Computed values

formula	space group	case	theory	electronic specific heat coefficient C_el/T [mJ/(mol K²)]
TaNbVN3	Amm2	-	PBEsol+DMFT	1.062
ZrRu3O8	Immm	in the TiRu3O8 lattice	PBEsol+DMFT	56.42